Simulation summary

Calculations on YSi$_2$ [#191] with r2SCAN yield an energy above the convex hull of 96 meV atom⁻¹, an E$_{coh}$ per atom of 5.03 eV per atom, a density of states at the Fermi level of 0.61 per eV per atom, a Sommerfeld constant without mass enhancement of 4.29 mJ/(mol K²) and a ρ of 4.20 g cm⁻³. Experimentally, YSi2 (P6/mmm) has a density of 4.265 g/cm³ (hexagonal, X-ray).

Calculations on ZrCoCuIn [#216] with r2SCAN yield an energy above the convex hull of 35 meV atom⁻¹, an E$_{coh}$ per atom of 4.43 eV per atom, a density of states at the Fermi level of 0.38 per eV per atom, a Sommerfeld constant without mass enhancement of 3.56 mJ/(mol K²) and a ρ of 8.47 g cm⁻³.

With PBEsol+DMFT, we obtain for Ti3Pd2 [P4/mmm] a Sommerfeld coefficient of 17.265 mJ/(mol K²).

Calculations on Ti$_4$CP$_2$ [#55] with r2SCAN yield an energy above the convex hull of 56 meV atom⁻¹, an E$_{coh}$ per atom of 5.88 eV per atom, a density of states at the Fermi level of 0.71 per eV per atom, a Sommerfeld constant without mass enhancement of 11.76 mJ/(mol K²) and a ρ of 4.40 g cm⁻³.

With r2SCAN+U, we obtain for FeP$_2$O$_7$ [#11] a vibrational entropy at 50 K of 15 J/(mol K), a vibrational entropy at 100 K of 50 J/(mol K), a vibrational entropy at 200 K of 122 J/(mol K), a vibrational entropy at 298 K of 182 J/(mol K), a vibrational entropy at 600 K of 318 J/(mol K) and a vibrational entropy at 1000 K of 434 J/(mol K).

Calculations on VZr3S7Se [P3m1] with PBEsol+DMFT yield a Sommerfeld coefficient of 67.80 mJ/(mol K²).

Calculations on SrCaZnAsP [#36] with r2SCAN yield a constant-volume heat capacity at 50 K of 37.0 J/(mol K), a constant-volume heat capacity at 100 K of 80.5 J/(mol K), a constant-volume heat capacity at 200 K of 110.0 J/(mol K), a constant-volume heat capacity at 298 K of 117.5 J/(mol K), a constant-volume heat capacity at 600 K of 123.0 J/(mol K) and a constant-volume heat capacity at 1000 K of 124.0 J/(mol K).

Calculations on (In$_2$O$_3$)$_{0.77}$(WO$_3$)$_{0.23}$ glass with r2SCAN+rVV10 (remark: a learned potential made the glass) yield a lattice vibrational entropy at 300 K of 2.69 k_B per atom and a zero point energy E$_{ZP}$ of 62.6 meV atom⁻¹.